Simulation summary

Formula	Symmetry	Theory	Result
cubic PtBeSi	F-43m	DFT (r2SCAN)	unit cell volume (Z = 4) 171.5 Å³
tetragonal Ca₄CI₄	I4/mmm	DFT-PBEsol	unit cell volume (18 atoms) 509.5 Å³